DFT results

vanadium molybdenum carbide VMoC (space group P3m1), (11-20) face, 4.4 Å film by DFT-PBEsol → density of states within about 0.2 eV of the Fermi energy 1.185 states/eV per atom
calcium copper oxide CaCuO2 (space group Cmcm), (001) face, 5.7 Å film by r2SCAN+D3(BJ)-ATM → density of states within about 0.2 eV of the Fermi energy 0.827 states/eV per atom
Nb2PtPd3 (space group Pmm2) by DFT-HSE06 → density of states within about 0.2 eV of the Fermi energy 0.495 states/eV per atom
Y2Sc2Sn2N (space group I4/mmm) by BEEF-vdW → density of states within about 0.2 eV of the Fermi energy 0.906 states/eV per atom
Pd3CuGa2 (space group P4/mmm) by DFT-r2SCAN → density of states within about 0.2 eV of the Fermi energy 0.345 states/eV per atom, directionally averaged bare plasma frequency 6.779 eV, Drude plasma frequency for light polarized in the basal plane 7.488 eV, c-axis unscreened plasma energy 5.073 eV, direction-averaged resistivity scaling figure of merit (ρ0λ) 9.712 10⁻¹⁶ Ω m², product of resistivity and electron mean free path in the ab plane 7.933 10⁻¹⁶ Ω m²
IrAl2 intermetallic (space group Fm-3m), -1% uniaxial strain along [111] by DFT-HSE06 → density of states within about 0.2 eV of the Fermi energy 0.355 states/eV per atom, mean magnitude of the group velocity on the Fermi surface 10.13 10⁵ m/s
NbRh7 intermetallic (space group Fm-3m) by SCAN → density of states within about 0.2 eV of the Fermi energy 0.903 states/eV per atom
Co4Zn (space group I4/m) by DFT-PBEsol → density of states within about 0.2 eV of the Fermi energy 1.131 states/eV per atom, near-EF spin polarization -66.11 %, maximum local spin moment 1.539 Bohr magnetons